1. Nb-W compound Nb5W3 (space group #155): MACE-MPA-0 (machine-learned potential) unit-cell volume (hexagonal axes, Z = 3) 424.4 Å³
2. rubidium barium titanium oxide (Rb2BaTi2O6) (space group #139): DFT (r2SCAN) unit-cell volume 352.2 Å³, number of atoms in the cell 22, volume per atom 16.01 Å³
3. LiNaK2TeSe (space group #24): PET-OMat-S (machine-learned potential) unit-cell volume 733.9 Å³, number of formula units Z 4
4. Te2MoO9 (space group #65): DFT (PBE) unit-cell volume (Z = 2) 333.7 Å³
5. BaMo6O12 (space group R-3): DFT (r2SCAN) unit-cell volume (hexagonal axes, Z = 3) 714.2 Å³
6. RbAsH2 (space group #7): DFT (r2SCAN) unit-cell volume (Z = 2) 170.5 Å³, volume per atom 21.31 Å³
7. Zr-Pt compound ZrPt (space group #51): HISS unit-cell volume 71.87 Å³, number of atoms in the cell 4
8. rubidium iron telluride (RbFeTe2) (space group #15): PET-OMat-S (machine-learned potential) unit-cell volume 571.7 Å³, number of atoms in the cell 16
9. ruthenium germanide (RuGe) (space group #198): HSE06+D3 unit-cell volume (8 atoms) 108.2 Å³, volume per atom 13.53 Å³
10. Cu2Cs2TeS (space group #59): DFT (r2SCAN) unit-cell volume 430.2 Å³, number of formula units Z 2
11. Ga3PAs2 (space group #44): DFT (r2SCAN) unit-cell volume 262.5 Å³, number of atoms in the cell 12
12. InGaSSe (space group P-6m2): rVV10 unit-cell volume 212.6 Å³, number of formula units Z 2
13. Hf-Pt-Ga compound Hf2PtGa (space group #47): MACE-MPA-0 (machine-learned potential) unit-cell volume 72.81 Å³, number of formula units Z 1, volume per atom 18.20 Å³
14. BiScO2S (space group #107): DFT (PBEsol) unit-cell volume 154.5 Å³, number of atoms in the cell 10
15. P2TeO7 (space group #1): DFT (r2SCAN) unit-cell volume 133.5 Å³, number of atoms in the cell 10
16. tin platinum telluride (SnPt3Te8) (space group #12): rev-vdW-DF2 unit-cell volume 667.9 Å³, number of atoms in the cell 24